{"compound": "sodium arsenide", "space_group": "P6₃/mmc", "method": "GGA-PBEsol", "bulk modulus [GPa]": 23, "observed": "bulk modulus = 24.5 GPa (α)"}
{"compound": "Ga₂Ni₄LaAs₂", "space_group": "I4/mmm", "method": "r²SCAN", "bulk modulus [GPa]": 121}
{"compound": "Rb4I3Br", "space_group": "Pm-3m", "method": "PET-OMAD-S (machine-learned potential)", "bulk modulus [GPa]": 10}
{"compound": "Ag2BaHg2O4", "space_group": "P4/nbm", "method": "r²SCAN", "bulk modulus [GPa]": 58}